When ZrPtZn [P-62m] is calculated with HSEsol, the unit cell volume (9 atoms) is 152.4 Å³ and the volume per atom is 16.94 Å³.

When rhombohedral C3Ta2V2 [R3m] is calculated with r²SCAN, the unit-cell volume (hexagonal axes) is 233.5 Å³ and the number of atoms in the cell is 21.

When L21 Co2GaNb is calculated with PBEsol, the unit cell volume (Z = 4) is 203.1 Å³.

When orthorhombic Co2MnScSi2 [Pmn21] is calculated with r²SCAN, the unit-cell volume is 160.2 Å³ and the number of formula units Z is 2.

When monoclinic iron orthotantalate [P2/c] is calculated with r²SCAN, the volume of the unit cell is 130.9 Å³ and the number of atoms in the cell is 12.

We ran r²SCAN on hexagonal Ga2InSb3 [P63mc] and found that its volume of the conventional unit cell is 371.8 Å³ and its number of formula units Z is 2.

We ran PBEsol on orthorhombic GaIn4P5 [Imm2] and found that its cell volume is 485.1 Å³ and its number of formula units Z is 2.

When trigonal AlInP2 [P3m1] is calculated with RPBE, the cell volume is 96.11 Å³ and the number of atoms in the cell is 4.